[rev-vdW-DF2] 1T-HfTe₂: unit cell volume (3 atoms) = 89.58 Å³
[rVV10] ordered GeI₀.₅Br₁.₅ (P3̄m1, no. 164): unit cell volume (12 atoms) = 380.7 Å³
[PBEsol] elpasolite Cs₂NaScF₆: unit cell volume = 679.5 Å³, number of formula units Z = 4
[SevenNet-l3i5 (machine-learned potential)] LaPdPb (P-62m): unit cell volume (Z = 3) = 229.0 Å³, volume per atom = 25.45 Å³
[r2SCAN+rVV10] LiPuBr₃ (P2₁/m, no. 11): unit cell volume = 291.3 Å³, number of atoms in the cell = 10
[r2SCAN] CuMnInTe3 (Cc): unit cell volume = 737.0 Å³, number of formula units Z = 4, volume per atom = 30.71 Å³
[r2SCAN] LiAgScAlSe4 (C2): unit cell volume = 405.5 Å³, number of formula units Z = 2
[PET-OMat-S (machine-learned potential)] scheelite HfGeO₄: unit cell volume = 253.1 Å³, number of atoms in the cell = 24, volume per atom = 10.55 Å³
[PBEsol] ordered Mg₀.₂₅Cd₀.₇₅Se (Pmm2, no. 25): unit cell volume = 220.9 Å³, number of atoms in the cell = 8
[r2SCAN+rVV10] MoI₃ (P6̄2m, no. 189): unit cell volume = 287.9 Å³, number of formula units Z = 2
[rSCAN] GaP: unit cell volume = 164.3 Å³, number of atoms in the cell = 8
[PBEsol] RhCo (Imma, no. 74): unit cell volume = 194.0 Å³, number of formula units Z = 8, volume per atom = 12.12 Å³
[PET-MAD-S 1.6 (machine-learned potential)] YSc2AlN4 (I4/mmm): unit cell volume (16 atoms) = 185.5 Å³
[r2SCAN] K2CuRh3F12 (C2/m): unit cell volume = 1134 Å³, number of atoms in the cell = 72, volume per atom = 15.75 Å³
[r2SCAN] Sc₂B₃H (R3̄m, no. 166): unit cell volume (hexagonal axes) = 349.6 Å³, number of formula units Z = 6
[r2SCAN] TaW8 (I4/mmm): unit cell volume = 290.2 Å³, number of formula units Z = 2
[LDA] CdZn₆Se₃Te₄ (R3m, no. 160): unit cell volume (hexagonal axes) = 1080 Å³, number of formula units Z = 3
[r2SCAN] In₃AlP₃Sb (R3m, no. 160): unit cell volume (hexagonal axes, 24 atoms) = 634.7 Å³
[r2SCAN+U] Ba2FeO3 (P21/c): unit cell volume = 465.6 Å³, number of atoms in the cell = 24
[r2SCAN] ScHf₂TaC₄ (R3̄m, no. 166): unit cell volume (hexagonal axes) = 292.1 Å³, number of formula units Z = 3
[MEAM (force field)] LiMg3 (Fm-3m): unit cell volume (Z = 4) = 352.5 Å³
[PBEsol] CdHgTe2 (R3m): unit cell volume (hexagonal axes) = 412.9 Å³, number of atoms in the cell = 12, volume per atom = 34.41 Å³
[PBEsol] In₂Te₃ (I4₁md, no. 109): unit cell volume (Z = 4) = 813.4 Å³, volume per atom = 40.67 Å³
[r2SCAN] ScInO3 (Ibca): unit cell volume (Z = 16) = 1003 Å³